| Crystal | Symmetry | Case | Method | Result |
|---|---|---|---|---|
| SiP2O7 | P63/m | - | G0W0 from r2SCAN | calculated spin-orbit-corrected G0W0 minimum direct gap 10.07 eV; calculated E$_{g}$,dir − E$_{g}$ (G0W0+SOC) 0.00 eV |
| BaCdCO$_{3}$F$_{2}$ | No. 176 | in the BaZnCO$_{3}$F$_{2}$ lattice | DFT (PBEsol) | lowest ω$_{opt}$(Γ) (< 0 if imaginary) 68.23 cm^-1; direction-averaged optical dielectric constant 3.195; directionally averaged long-wavelength refractive index 1.787; Δn (n$_{e}$ − n$_{o}$) -0.119 |
| NaH3Se2O6 | P21/c | - | DFT (PBE) | unit cell dimension a 5.894 angstrom; unit cell dimension b 5.148 angstrom; c-axis lattice parameter 11.733 angstrom; unit-cell angle β 117.66 ° |
| MgAl$_{2}$GeSe$_{2}$ | No. 119 | - | r2SCAN+rVV10 | K$_{0}$ 59 GPa |